Crystal & Space group & Method & Remark & Result \\
\hline
La$_3$Ni$_4$Si$_4$ & Immm & r2SCAN & metallic, and in good metals electrons carry most of the heat & electronic contribution to the thermal conductivity at room temperature (Wiedemann–Franz law) 10 W/(m K); B/G 2.63; longitudinal sound velocity 5.14 km s⁻¹; transverse elastic wave velocity v$_t$ 2.58 km s⁻¹; mean sound velocity v$_m$ 2.90 km s⁻¹; θ$_D$ 326 K; lower limit of lattice thermal conductivity 0.82 W/(m K) \\
Hf6Co23 & Fm-3m & r2SCAN & - & average Hf Bader charge 1.49 e; average Co Bader charge -0.39 e \\